Calculated properties

Q: What does r²SCAN+rVV10 give for amorphous ZnGeWO$_x$ (Zn:Ge:W = 60:20:20) (remark: a learned potential made the glass)?
A: The electronic dielectric constant is 3.79 and the static dielectric constant is 13.2.

Q: What does r²SCAN+rVV10 give for amorphous Ta47Lu27Hf26 oxide (remark: a learned potential made the glass)?
A: The electronic dielectric constant is 4.22 and the static dielectric constant is 19.3.